DFT results

crystal & space group & system & theory & median phonon MFP for thermal transport [nm] & median heat-carrier speed [km s⁻¹] & median relaxation time τ of the heat carriers [ps] \\
\hline
Ta2RuO7F & Cmmm & T/K = 600 & r²SCAN & 11 & 3.7 & 2.2 \\
PtCoCuS4 & Imma & T/K = 300 & r²SCAN & 170 & 2.9 & 55 \\